Within r2SCAN with HSE06's shift, glassy In11Ge11Te78 (at.%) (remark: a learned potential made the glass; this method failed a lab check: Tauc gap, between like materials) is found to have a computed Tauc bandgap Eg of 0.679 eV.